Simulation summary

r²SCAN with spin–orbit coupling run on Cd2SeS (No. 122), electrons as charge carriers finished: max. power factor/τ (T = 300 K) = 1.4 ×10¹⁰ W/(m K² s), max. power factor/τ (T = 600 K) = 3.8 ×10¹⁰ W/(m K² s), max. power factor/τ (T = 900 K) = 6.9 ×10¹⁰ W/(m K² s)
r²SCAN with spin–orbit coupling run on BaZn2Si2O7 (No. 63), positive charge carriers (holes) finished: max. power factor/τ (T = 300 K) = 7.0 ×10¹⁰ W/(m K² s), max. power factor/τ (T = 600 K) = 12 ×10¹⁰ W/(m K² s), max. power factor/τ (T = 900 K) = 14 ×10¹⁰ W/(m K² s)
r²SCAN with spin–orbit coupling run on Al2WO6 (No. 136), electrons as charge carriers finished: max. power factor/τ (T = 300 K) = 5.1 ×10¹⁰ W/(m K² s), max. power factor/τ (T = 600 K) = 14 ×10¹⁰ W/(m K² s), max. power factor/τ (T = 900 K) = 22 ×10¹⁰ W/(m K² s)
r²SCAN with spin–orbit coupling run on calcium pyrovanadate (No. 12), electrons as charge carriers finished: max. power factor/τ (T = 300 K) = 14 ×10¹⁰ W/(m K² s), max. power factor/τ (T = 600 K) = 19 ×10¹⁰ W/(m K² s), max. power factor/τ (T = 900 K) = 17 ×10¹⁰ W/(m K² s)
r²SCAN with spin–orbit coupling run on lithium perchlorate (No. 62), electrons as charge carriers finished: max. power factor/τ (T = 600 K) = 10 ×10¹⁰ W/(m K² s)
r²SCAN with spin–orbit coupling run on Ca4Ta2O9 (No. 165), positive charge carriers (holes) (remark: The holes are so heavy that they may hop rather than move in bands, which the calculation assumes) finished: max. power factor/τ (T = 300 K) = 4.5 ×10¹⁰ W/(m K² s), max. power factor/τ (T = 600 K) = 3.4 ×10¹⁰ W/(m K² s)
HSE06 with spin–orbit coupling run on Ag2BeSnSe4 (No. 121), electrons as charge carriers finished: max. power factor/τ (T = 300 K) = 4.7 ×10¹⁰ W/(m K² s), max. power factor/τ (T = 600 K) = 15 ×10¹⁰ W/(m K² s), max. power factor/τ (T = 900 K) = 26 ×10¹⁰ W/(m K² s)
HSE06 with spin–orbit coupling run on BiGaSe3 (No. 40), electrons as charge carriers finished: (PF/τ)_max (300 K, abs(S) ≥ 100 μV/K) = 2.9 ×10¹⁰ W/(m K² s)